Task: estimate the DFT (r2SCAN) result for Ca1 Ga1 Sr1 (Pnma).
Answer: PDOS(E_F) of strontium 4d orbitals per eV per atom of Sr 0.58, PDOS(E_F) of calcium 3d orbitals per eV per atom of Ca 0.41, PDOS(E_F) of gallium 4s orbitals per eV per atom of Ga 0.037 and PDOS(E_F) of gallium 4p orbitals per eV per atom of Ga 0.54

Q: What does DFT (r2SCAN) give for Fe5 Ni2 Pt1 (I4/mmm)?
A: The PDOS(E_F) of iron 3d orbitals per eV per atom of Fe is 0.58, the PDOS(E_F) of nickel 3d orbitals per eV per atom of Ni is 0.36 and the PDOS(E_F) of platinum 5d orbitals per eV per atom of Pt is 0.26.